Computed values

Crystal, Symmetry, System, Functional, Remark, Result
RbGeF5, P4/mmm, -, r²SCAN, -, energy above hull 20 meV/atom; cohesive energy 4.14 eV/atom; density 3.58 g/cm³
Sn2Al3RuZr3, No. 189, -, MACE-MPA-0 (machine-learned potential), -, energy of formation -0.49 eV/atom
HfTi2PdNi3P4, Pm, -2% biaxial strain in the (001) plane, PBEsol, -, calculated band gap 0.00 eV
RhNi4Hf, No. 216, -, r²SCAN, -, states at the Fermi level per eV per atom of its element (Hf 5d) 0.43; states at the Fermi level per eV per atom of its element (Ni 3d) 0.78; states at the Fermi level per eV per atom of its element (Rh 4d) 0.87
Nb2PtSe4S2, C2/m, -, r²SCAN+rVV10, -, unscreened plasma energy of free electrons 2.15 eV; least unscreened plasma energy over polarisations 0.36 eV; lowest plasmon 20.78 eV; sunlight absorbed by an opaque piece 64 %; daylight through a 10 nm film 40 %; width of hyperbolic range 0.53 eV
Hf3Au4O8, No. 166, -, r²SCAN, -, bulk modulus 130 GPa
ordered V3W0.5Mo0.5, No. 38, -, r²SCAN, -, bulk modulus 191 GPa
AgFe(SeO4)2, C2/m, at 300 K, r²SCAN+U, -, lattice thermal conductivity within one 100 nm grain (a) 0.94 W/(m K); lattice thermal conductivity within one 100 nm grain (c) 0.77 W/(m K)
PdSr2O4, No. 65, -, WC, -, hole mass (harmonic mean over directions) 1.525 m_e
Ga4Ir2Sc3, No. 12, -, r²SCAN, -, elastic constant (C46) -7.9 GPa
ZrPd3Zn2, P4/mmm, -, r²SCAN, -, field gradient Vzz (Zr) -5.84 ×10²¹ V/m²; field gradient's asymmetry (Zr) 0.00; quadrupole coupling size (Zr) 24.9 MHz; highest NQR line (Zr) 7.46 MHz; field gradient Vzz (Zn) -0.23 ×10²¹ V/m²; field gradient's asymmetry (Zn) 0.00
PaTlBr6, No. 148, -, r²SCAN+rVV10, -, energy above hull 0.0 meV/atom; cohesive energy 3.70 eV/atom; density 5.21 g/cm³; formation energy with spin-orbit coupling -1.426 eV/atom
C20H28N6O6S2, No. 2, -, r²SCAN+rVV10, -, electron mass (at 5° from b) 11 m_e; electron mass (at 6° from c) 12 m_e; electron mass (at 8° from the normal to the bc plane) 40 m_e
Ca4ScZn5, P4/mmm, -, r²SCAN, "metallic, and in good metals electrons carry most of the heat", bulk over shear modulus 1.52; longitudinal sound speed 4.57 km/s; transverse sound speed 2.71 km/s; mean sound speed 3.00 km/s; Debye temperature 314 K; minimum lattice thermal conductivity 0.69 W/(m K)
ilmenite NbLiO3, -, Nb-on-Li antisite defect, r²SCAN with HSE06 band edges, further charges may be stable, unpaired electrons (charge +4) 0.00; unpaired electrons (charge +3) 1; unpaired electrons (charge +2) 2; unpaired electrons (charge +1) 3; unpaired electrons (charge -2) 0.00; unpaired electrons (charge -3) 1
InRhZrMg, No. 216, -, r²SCAN, -, volume 18.0 Å³/atom
AgLa3SiSe7, No. 173, at 300 K, r²SCAN, -, cubic forces at classical thermal displacements percent of harmonic 18; four phonon percent of heat carrying phonons scattering 8; tunnelling percent of conductivity 13
SnLa2O, No. 129, -, r²SCAN, "without scattering by electrons; metallic, and in good metals electrons carry most of the heat; the lattice part leaves out scattering by electrons, so may be too high", lattice thermal conductivity along a at 300 K by the Boltzmann equation in r2SCAN 8.07 W/(m K); lattice thermal conductivity along b at 300 K by the Boltzmann equation in r2SCAN 8.07 W/(m K); lattice thermal conductivity along c at 300 K by the Boltzmann equation in r2SCAN 3.28 W/(m K); mean lattice thermal conductivity with one isotope of each element at 300 K by the Boltzmann equation in r2SCAN 6.59 W/(m K); lattice thermal conductivity in its best direction at 300 K by the Boltzmann equation in r2SCAN 8.07 W/(m K)
ZnMoNb14, No. 123, -, r²SCAN, -, nearest neighbours (Nb–Mo) 2.80 Å; nearest neighbours (Nb–Nb) 2.81 Å; nearest neighbours (Nb–Zn) 2.87 Å
OsBi3O7, No. 4, -, r²SCAN shifted to the HSE06 gap, -, refractive index at 589 nm (nearly perpendicular to the bc plane) 3.34; refractive index at 589 nm (at 5° from c) 3.92; refractive index at 589 nm (along b) 4.88
InIr2W, No. 123, "(110) facet, 16.1 Å film", PBEsol, -, work function 4.70 eV
RuCaF6, No. 148, -, r²SCAN, -, net moment 0.25 μB/atom
PtSiGe, Imma, -, MACE-MPA-0 (machine-learned potential), -, bulk modulus 139 GPa
Ag5Cu2La4, No. 10, -, r²SCAN, -, volume 24.7 Å³/atom